Simulation summary

BiSbSe2 (P3m1) / PBE+D3(BJ) / volume of the unit cell (12 atoms): 337.2 Å³ / volume per atom: 28.10 Å³